Simulation summary

At the r2SCAN+rVV10 with HSE06 band edges level, a F$_\text{Se}$ center in ordered CdSe$_{0.5}$S$_{0.5}$ (P$\bar{4}$m2) (growth conditions giving the lowest defect formation energy) (remark: further charges may be stable) shows a formation energy for E$_{F}$ in the middle of the band gap of 0.56 eV.
At the r2SCAN with HSE06 band edges level, Zn on Sc's site in Sc2Se3 (C2/m) (site 4g at 0 0.33 0, in the growth that favours it most) shows a formation energy for E$_{F}$ in the middle of the band gap of 0.86 eV.
According to r2SCAN+rVV10 with HSE06 band edges, As vacancy in In2AlAs3 (I-4m2) (site 2c at 0 0.5 0.25, in the growth that favours it most) (remark: further charges may be stable) has a formation energy for E$_{F}$ in the middle of the band gap of 1.93 eV.
At the r2SCAN+rVV10 with HSE06 band edges level, a H$_\text{i}$ center in NaKTe (Pnma) (growth conditions giving the lowest defect formation energy) shows a formation energy for E$_{F}$ in the middle of the band gap of 2.09 eV.